formula	symmetry	system	theory	remark	result
tetragonal Zn$_2$SnS$_4$	I$\bar{4}$2m	holes	HSE06+SOC	-	thermopower at 600 K for a doping level of 1e+18 cm⁻³ 710 μV K⁻¹; thermopower at 600 K for a doping level of 1e+19 cm⁻³ 512 μV K⁻¹; thermopower at 600 K for a doping level of 1e+20 cm⁻³ 318 μV K⁻¹; thermopower at 600 K for a doping level of 1e+21 cm⁻³ 145 μV K⁻¹
α-boron oxide	-	holes	r2SCAN+SOC	The holes are so heavy that they may hop rather than move in bands, which the calculation assumes	thermopower at 600 K for a doping level of 1e+18 cm⁻³ 904 μV K⁻¹; thermopower at 600 K for a doping level of 1e+19 cm⁻³ 706 μV K⁻¹; thermopower at 600 K for a doping level of 1e+20 cm⁻³ 508 μV K⁻¹; thermopower at 600 K for a doping level of 1e+21 cm⁻³ 311 μV K⁻¹
monoclinic Al(SO$_4$)(OH)	C2/c	holes	HSE06+SOC	-	thermopower at 600 K for a doping level of 1e+18 cm⁻³ 780 μV K⁻¹; thermopower at 600 K for a doping level of 1e+19 cm⁻³ 581 μV K⁻¹; thermopower at 600 K for a doping level of 1e+20 cm⁻³ 383 μV K⁻¹; thermopower at 600 K for a doping level of 1e+21 cm⁻³ 188 μV K⁻¹
cubic Na$_6$(SO$_4$)$_2$ClF	Fm$\bar{3}$m	electrons as charge carriers	HSE06+SOC	-	thermopower at 600 K for a doping level of 1e+18 cm⁻³ -506 μV K⁻¹; thermopower at 600 K for a doping level of 1e+19 cm⁻³ -310 μV K⁻¹; thermopower at 600 K for a doping level of 1e+20 cm⁻³ -133 μV K⁻¹
monoclinic ordered Mg$_{0.5}$Zn$_{0.5}$SO$_4$	P2$_1$/c	electrons as charge carriers	r2SCAN+SOC	-	thermopower at 600 K for a doping level of 1e+18 cm⁻³ -508 μV K⁻¹; thermopower at 600 K for a doping level of 1e+19 cm⁻³ -312 μV K⁻¹; thermopower at 600 K for a doping level of 1e+20 cm⁻³ -135 μV K⁻¹
monoclinic Y$_4$SnTe$_4$	C2/m	electrons as charge carriers	HSE06+SOC	-	thermopower at 600 K for a doping level of 1e+18 cm⁻³ -51 μV K⁻¹; thermopower at 600 K for a doping level of 1e+19 cm⁻³ -54 μV K⁻¹; thermopower at 600 K for a doping level of 1e+20 cm⁻³ -69 μV K⁻¹; thermopower at 600 K for a doping level of 1e+21 cm⁻³ -43 μV K⁻¹
fluorite-type uranium dinitride	-	electrons as charge carriers	r2SCAN+SOC	The undoped crystal's own electrons and holes change the coefficient by 10 μV/K or more up to 10¹⁹ per cm³ at 600 K and up to 10²⁰ at 900 K, and the second set's often at heavier doping and lower temperature too. Those values, of which some even have their sign reversed, hang on the gap, and on giving electrons and holes the same relaxation time. r2SCAN usually makes a gap too narrow. HSE06 gives these bands a gap of 1.35 eV	thermopower at 600 K for a doping level of 1e+18 cm⁻³ -347 μV K⁻¹; thermopower at 600 K for a doping level of 1e+19 cm⁻³ -596 μV K⁻¹; thermopower at 600 K for a doping level of 1e+20 cm⁻³ -410 μV K⁻¹; thermopower at 600 K for a doping level of 1e+21 cm⁻³ -224 μV K⁻¹
orthorhombic SrSbF$_5$	Pbcm	holes	r2SCAN+SOC	-	thermopower at 600 K for a doping level of 1e+18 cm⁻³ 742 μV K⁻¹; thermopower at 600 K for a doping level of 1e+19 cm⁻³ 544 μV K⁻¹; thermopower at 600 K for a doping level of 1e+20 cm⁻³ 347 μV K⁻¹; thermopower at 600 K for a doping level of 1e+21 cm⁻³ 162 μV K⁻¹
rhombohedral Li$_4$SrP$_2$	R$\bar{3}$m	holes	r2SCAN+SOC	-	thermopower at 600 K for a doping level of 1e+18 cm⁻³ 615 μV K⁻¹; thermopower at 600 K for a doping level of 1e+19 cm⁻³ 418 μV K⁻¹; thermopower at 600 K for a doping level of 1e+20 cm⁻³ 226 μV K⁻¹; thermopower at 600 K for a doping level of 1e+21 cm⁻³ 74 μV K⁻¹
La4Se7S	P1	holes	r2SCAN+SOC	The undoped crystal's own electrons and holes change the coefficient by 10 μV/K or more up to 10¹⁹ per cm³ at 600 K and up to 10¹⁹ at 900 K, and the second set's often at heavier doping and lower temperature too. Those values hang on the gap, and on giving electrons and holes the same relaxation time. r2SCAN usually makes a gap too narrow	thermopower at 600 K for a doping level of 1e+18 cm⁻³ 299 μV K⁻¹; thermopower at 600 K for a doping level of 1e+19 cm⁻³ 399 μV K⁻¹; thermopower at 600 K for a doping level of 1e+20 cm⁻³ 220 μV K⁻¹; thermopower at 600 K for a doping level of 1e+21 cm⁻³ 47 μV K⁻¹
rhombohedral Bi$_3$AsTe$_6$	R3m	holes	r2SCAN+SOC	The undoped crystal's own electrons and holes change the coefficient by 10 μV/K or more up to 10¹⁹ per cm³ at 300 K, up to 10²⁰ at 600 K and up to 10²⁰ at 900 K, and the second set's often at heavier doping and lower temperature too. Those values, of which some even have their sign reversed, hang on the gap, and on giving electrons and holes the same relaxation time. r2SCAN usually makes a gap too narrow. HSE06 gives these bands a gap of 0.07 eV	thermopower at 600 K for a doping level of 1e+20 cm⁻³ 144 μV K⁻¹
orthorhombic CaZn$_3$O$_4$	Amm2	electrons as charge carriers	HSE06+SOC	-	thermopower at 600 K for a doping level of 1e+18 cm⁻³ -424 μV K⁻¹; thermopower at 600 K for a doping level of 1e+19 cm⁻³ -232 μV K⁻¹; thermopower at 600 K for a doping level of 1e+20 cm⁻³ -81 μV K⁻¹
SrSc2O4	Cmcm	holes	r2SCAN+SOC	-	thermopower at 600 K for a doping level of 1e+18 cm⁻³ 812 μV K⁻¹; thermopower at 600 K for a doping level of 1e+19 cm⁻³ 614 μV K⁻¹; thermopower at 600 K for a doping level of 1e+20 cm⁻³ 416 μV K⁻¹; thermopower at 600 K for a doping level of 1e+21 cm⁻³ 224 μV K⁻¹
orthorhombic potassium cuprate(III) (KCuO$_2$)	Cmcm	electrons as charge carriers	HSE06+SOC	-	thermopower at 600 K for a doping level of 1e+18 cm⁻³ -757 μV K⁻¹; thermopower at 600 K for a doping level of 1e+19 cm⁻³ -558 μV K⁻¹; thermopower at 600 K for a doping level of 1e+20 cm⁻³ -362 μV K⁻¹; thermopower at 600 K for a doping level of 1e+21 cm⁻³ -183 μV K⁻¹
orthorhombic potassium yttrium pyrophosphate (KYP$_2$O$_7$)	Cmcm	electrons as charge carriers	r2SCAN+SOC	-	thermopower at 600 K for a doping level of 1e+18 cm⁻³ -500 μV K⁻¹; thermopower at 600 K for a doping level of 1e+19 cm⁻³ -304 μV K⁻¹; thermopower at 600 K for a doping level of 1e+20 cm⁻³ -130 μV K⁻¹
cubic ZrSnF$_6$	Fm$\bar{3}$m	electrons as charge carriers	r2SCAN+SOC	-	thermopower at 600 K for a doping level of 1e+18 cm⁻³ -736 μV K⁻¹; thermopower at 600 K for a doping level of 1e+19 cm⁻³ -538 μV K⁻¹; thermopower at 600 K for a doping level of 1e+20 cm⁻³ -341 μV K⁻¹; thermopower at 600 K for a doping level of 1e+21 cm⁻³ -152 μV K⁻¹
chalcopyrite silver aluminum telluride	-	holes	r2SCAN+SOC	-	thermopower at 600 K for a doping level of 1e+18 cm⁻³ 561 μV K⁻¹; thermopower at 600 K for a doping level of 1e+19 cm⁻³ 367 μV K⁻¹; thermopower at 600 K for a doping level of 1e+20 cm⁻³ 199 μV K⁻¹; thermopower at 600 K for a doping level of 1e+21 cm⁻³ 80 μV K⁻¹
triclinic CdSnGeAsP	P1	holes	HSE06+SOC	-	thermopower at 600 K for a doping level of 1e+18 cm⁻³ -51 μV K⁻¹; thermopower at 600 K for a doping level of 1e+19 cm⁻³ 8 μV K⁻¹; thermopower at 600 K for a doping level of 1e+20 cm⁻³ 134 μV K⁻¹; thermopower at 600 K for a doping level of 1e+21 cm⁻³ 59 μV K⁻¹
KAsOF4	P21/c	holes	HSE06+SOC	The holes are so heavy that they may hop rather than move in bands, which the calculation assumes	thermopower at 600 K for a doping level of 1e+18 cm⁻³ 816 μV K⁻¹; thermopower at 600 K for a doping level of 1e+19 cm⁻³ 617 μV K⁻¹; thermopower at 600 K for a doping level of 1e+20 cm⁻³ 419 μV K⁻¹; thermopower at 600 K for a doping level of 1e+21 cm⁻³ 221 μV K⁻¹
orthorhombic Ba$_2$TiS$_4$	Pnma	electrons as charge carriers	HSE06+SOC	-	thermopower at 600 K for a doping level of 1e+18 cm⁻³ -563 μV K⁻¹; thermopower at 600 K for a doping level of 1e+19 cm⁻³ -366 μV K⁻¹; thermopower at 600 K for a doping level of 1e+20 cm⁻³ -186 μV K⁻¹; thermopower at 600 K for a doping level of 1e+21 cm⁻³ -80 μV K⁻¹
rhombohedral strontium nitride iodide (Sr$_2$NI)	R$\bar{3}$m	electrons as charge carriers	HSE06+SOC	-	thermopower at 600 K for a doping level of 1e+18 cm⁻³ -613 μV K⁻¹; thermopower at 600 K for a doping level of 1e+19 cm⁻³ -416 μV K⁻¹; thermopower at 600 K for a doping level of 1e+20 cm⁻³ -224 μV K⁻¹; thermopower at 600 K for a doping level of 1e+21 cm⁻³ -76 μV K⁻¹
K2C2O4·H2O	C2/c	electrons	r2SCAN+SOC	The electrons are so heavy that they may hop rather than move in bands, which the calculation assumes	thermopower at 600 K for a doping level of 1e+18 cm⁻³ -775 μV K⁻¹; thermopower at 600 K for a doping level of 1e+19 cm⁻³ -577 μV K⁻¹; thermopower at 600 K for a doping level of 1e+20 cm⁻³ -378 μV K⁻¹; thermopower at 600 K for a doping level of 1e+21 cm⁻³ -174 μV K⁻¹
triclinic C$_7$H$_9$N$_2$NaO$_6$	P$\bar{1}$	electrons as charge carriers	r2SCAN+SOC	The undoped crystal's own electrons and holes change the coefficient by 10 μV/K or more up to 10¹⁹ per cm³ at 900 K, and the second set's often at heavier doping and lower temperature too. Those values hang on the gap, and on giving electrons and holes the same relaxation time. r2SCAN usually makes a gap too narrow. HSE06 gives these bands a gap of 2.17 eV; The electrons are so heavy that they may hop rather than move in bands, which the calculation assumes	thermopower at 600 K for a doping level of 1e+18 cm⁻³ -795 μV K⁻¹; thermopower at 600 K for a doping level of 1e+19 cm⁻³ -596 μV K⁻¹; thermopower at 600 K for a doping level of 1e+20 cm⁻³ -398 μV K⁻¹; thermopower at 600 K for a doping level of 1e+21 cm⁻³ -199 μV K⁻¹
Pt2NiGe	Fmmm	holes	HSE06+SOC	-	thermopower at 600 K for a doping level of 1e+18 cm⁻³ 29 μV K⁻¹; thermopower at 600 K for a doping level of 1e+19 cm⁻³ 29 μV K⁻¹; thermopower at 600 K for a doping level of 1e+20 cm⁻³ 34 μV K⁻¹; thermopower at 600 K for a doping level of 1e+21 cm⁻³ 58 μV K⁻¹